harmonic phonons (r²SCAN+U+rVV10, with PBEsol+U's Born charges) gives NiSb2O4 [P42/mbc] a ratio of upper to lower edge of the lowest phonon band gap (r2SCAN+U, 1 if no gap) of 1.06, a vibrational zero-point energy at the r2SCAN+U level of 60.4 meV per atom, a lattice vibrational entropy at 298 K from r²SCAN+U harmonic phonons of 162.4 J/(mol K) and a C$_{V}$ at 298 K (harmonic, r²SCAN+U) of 137.9 J/(mol K).
harmonic phonons (r²SCAN+U, with PBEsol+U's Born charges) predicts that NiMg$_{4}$O$_{5}$ [R-3m] has a ratio of upper to lower edge of the lowest phonon band gap (r2SCAN+U, 1 if no gap) of 1, a vibrational zero-point energy at the r2SCAN+U level of 71.8 meV per atom, a lattice vibrational entropy at 298 K from r²SCAN+U harmonic phonons of 144 J/(mol K) and a C$_{V}$ at 298 K (harmonic, r²SCAN+U) of 187 J/(mol K).
r²SCAN+U, harmonic predicts that CuAc$_{2}$O$_{4}$ [I4/mmm] has a ratio of upper to lower edge of the lowest phonon band gap (r2SCAN+U, 1 if no gap) of 1, a vibrational zero-point energy at the r2SCAN+U level of 46.0 meV per atom and a lattice vibrational entropy at 298 K from r²SCAN+U harmonic phonons of 185.5 J/(mol K).
harmonic phonons (r²SCAN+U, with PBEsol+U's Born charges) predicts that double perovskite Ba2NiMoO6 [Fm-3m] has a ratio of upper to lower edge of the lowest phonon band gap (r2SCAN+U, 1 if no gap) of 1.07, a vibrational zero-point energy at the r2SCAN+U level of 58.1 meV per atom, a lattice vibrational entropy at 298 K from r²SCAN+U harmonic phonons of 223 J/(mol K) and a C$_{V}$ at 298 K (harmonic, r²SCAN+U) of 201 J/(mol K).
harmonic phonons (r²SCAN+U, with PBEsol+U's Born charges) predicts that V$_{2}$CaO$_{4}$ [P2$_{1}$] has a ratio of upper to lower edge of the lowest phonon band gap (r2SCAN+U, 1 if no gap) of 1, a vibrational zero-point energy at the r2SCAN+U level of 67.3 meV per atom, a lattice vibrational entropy at 298 K from r²SCAN+U harmonic phonons of 121.1 J/(mol K) and a C$_{V}$ at 298 K (harmonic, r²SCAN+U) of 133.7 J/(mol K).
harmonic phonons (r²SCAN+U, with PBEsol+U's Born charges) predicts that Fe$_{2}$O$_{3}$ [C2/m] (element: Fe) has a ratio of upper to lower edge of the lowest phonon band gap (r2SCAN+U, 1 if no gap) of 1.04, a vibrational zero-point energy at the r2SCAN+U level of 68.1 meV per atom, a lattice vibrational entropy at 298 K from r²SCAN+U harmonic phonons of 89.0 J/(mol K), a C$_{V}$ at 298 K (harmonic, r²SCAN+U) of 94.5 J/(mol K), a centroid of the Fe partial vibrational DOS (r2SCAN+U) of 256 1/cm and a Fe mean force constant ⟨F⟩ from r2SCAN+U of 280 N/m. In experiments on Fe2O3 (R-3c), the standard entropy is 87.4 J/(mol K) (from free-energy function at 298.15 K) and the heat capacity is 24.9 cal/(mol K) (300 K).
harmonic phonons (r²SCAN+U, with PBEsol's Born charges) predicts that Gd3CuO6 [P-1] has a ratio of upper to lower edge of the lowest phonon band gap (r2SCAN+U, 1 if no gap) of 1.02, a vibrational zero-point energy at the r2SCAN+U level of 58.1 meV per atom, a lattice vibrational entropy at 298 K from r²SCAN+U harmonic phonons of 221 J/(mol K) and a C$_{V}$ at 298 K (harmonic, r²SCAN+U) of 201 J/(mol K).
r²SCAN+U, harmonic predicts that Pt2TiO6 [P42/mnm] has a ratio of upper to lower edge of the lowest phonon band gap (r2SCAN+U, 1 if no gap) of 1.35, a vibrational zero-point energy at the r2SCAN+U level of 76.7 meV per atom and a lattice vibrational entropy at 298 K from r²SCAN+U harmonic phonons of 148.5 J/(mol K).
r²SCAN+U, harmonic gives FeMn$_{2}$YSr$_{2}$O$_{9}$ [P-3c1] a ratio of upper to lower edge of the lowest phonon band gap (r2SCAN+U, 1 if no gap) of 1, a vibrational zero-point energy at the r2SCAN+U level of 62.4 meV per atom and a lattice vibrational entropy at 298 K from r²SCAN+U harmonic phonons of 302 J/(mol K).
r²SCAN+U, harmonic gives V$_{3}$CrLi$_{4}$O$_{8}$ [R-3m] a ratio of upper to lower edge of the lowest phonon band gap (r2SCAN+U, 1 if no gap) of 1, a vibrational zero-point energy at the r2SCAN+U level of 70.8 meV per atom and a lattice vibrational entropy at 298 K from r²SCAN+U harmonic phonons of 243 J/(mol K).
harmonic phonons (r²SCAN+U, with PBEsol+U's Born charges) predicts that Mn$_{2}$Sr$_{2}$O$_{5}$ [Pbam] has a ratio of upper to lower edge of the lowest phonon band gap (r2SCAN+U, 1 if no gap) of 1.03, a vibrational zero-point energy at the r2SCAN+U level of 58.0 meV per atom, a lattice vibrational entropy at 298 K from r²SCAN+U harmonic phonons of 191.7 J/(mol K) and a C$_{V}$ at 298 K (harmonic, r²SCAN+U) of 181.8 J/(mol K).
harmonic phonons (r²SCAN+U, with PBEsol+U's Born charges) predicts that CaLaCrTiO6 [Pc] has a ratio of upper to lower edge of the lowest phonon band gap (r2SCAN+U, 1 if no gap) of 1.09, a vibrational zero-point energy at the r2SCAN+U level of 64.4 meV per atom, a lattice vibrational entropy at 298 K from r²SCAN+U harmonic phonons of 190 J/(mol K) and a C$_{V}$ at 298 K (harmonic, r²SCAN+U) of 194 J/(mol K).